Simulation summary

r2SCAN run on Ag2Zn3Ga2 in C2/m finished: field gradient Vzz (Ag) = -4.23 ×10²¹ V/m², field gradient's asymmetry (Ag) = 0.23, field gradient Vzz (Ga) = -3.85 ×10²¹ V/m², field gradient's asymmetry (Ga) = 0.75, quadrupole coupling size (Ga) = 15.9 MHz, highest NQR line (Ga) = 8.68 MHz
r2SCAN run on YPd5P in P4/mmm finished: field gradient Vzz (Y) = -0.26 ×10²¹ V/m², field gradient's asymmetry (Y) = 0.00, field gradient Vzz (P) = 1.55 ×10²¹ V/m², field gradient's asymmetry (P) = 0.00
r2SCAN+U run on Cs(UO2)2(C2O4)2(OH)·H2O in P2_1/m finished: field gradient Vzz (Cs) = 3.38 ×10²¹ V/m², field gradient's asymmetry (Cs) = 0.38, quadrupole coupling size (Cs) = 0.281 MHz, highest NQR line (Cs) = 0.059 MHz, field gradient Vzz (U) = 110 ×10²¹ V/m², field gradient's asymmetry (U) = 0.04
r2SCAN run on HfZrPd2Cu2Al2 in P-4m2 finished: field gradient Vzz (Hf) = 1.48 ×10²¹ V/m², field gradient's asymmetry (Hf) = 0.00, quadrupole coupling size (Hf) = 121 MHz, highest NQR line (Hf) = 25.9 MHz, field gradient Vzz (Zr) = -0.47 ×10²¹ V/m², field gradient's asymmetry (Zr) = 0.00
r2SCAN+U run on Sr2PbMnO6 in P2_1/c finished: field gradient Vzz (Mn) = 0.191 ×10²¹ V/m², field gradient's asymmetry (Mn) = 0.69, quadrupole coupling size (Mn) = 1.52 MHz, highest NQR line (Mn) = 0.424 MHz
r2SCAN run on Li14P2O3N6 in P-3 finished: field gradient Vzz (P) = 8.93 ×10²¹ V/m², field gradient's asymmetry (P) = 0.00, field gradient Vzz (N) = 3.16 ×10²¹ V/m², field gradient's asymmetry (N) = 0.25, quadrupole coupling size (N) = 1.56 MHz, highest NQR line (N) = 1.27 MHz
r2SCAN run on Ba8SrMg4H in I4/m finished: field gradient Vzz (Sr) = 6.85 ×10²¹ V/m², field gradient's asymmetry (Sr) = 0.00, quadrupole coupling size (Sr) = 50.6 MHz, highest NQR line (Sr) = 8.43 MHz, field gradient Vzz (Mg) = 0.40 ×10²¹ V/m², field gradient's asymmetry (Mg) = 0.38
r2SCAN run on Ti2NiPt2CuZn2 in P-4m2 finished: field gradient Vzz (Ti) = -0.13 ×10²¹ V/m², field gradient's asymmetry (Ti) = 0.52, quadrupole coupling size (Ti) = 0.787 MHz, highest NQR line (Ti) = 0.164 MHz, field gradient Vzz (Ni) = -0.39 ×10²¹ V/m², field gradient's asymmetry (Ni) = 0.08